compound & symmetry & method & remark & undoped thermopower at 300 K with ∇T along a [μV/K] & undoped thermopower at 600 K with ∇T along a [μV/K] & undoped thermopower at 900 K with ∇T along a [μV/K] & thermoelectric power of the undoped crystal parallel to the b axis at 300 K [μV/K] & thermoelectric power of the undoped crystal parallel to the b axis at 600 K [μV/K] & thermoelectric power of the undoped crystal parallel to the b axis at 900 K [μV/K] \\
\hline
Mg$_{3}$WN$_{3}$ & Cmcm & r²SCAN+SOC & The undoped crystal's own electrons and holes change the coefficient by 10 μV/K or more up to 10²⁰ per cm³ at 300 K, up to 10²⁰ at 600 K and up to 10²¹ at 900 K, and the second set's often at heavier doping and lower temperature too. Those values, of which some even have their sign reversed, hang on the overlap, and on giving electrons and holes the same relaxation time. r2SCAN can close a real gap & 20 & 28 & 27 & 6 & 6 & 8 \\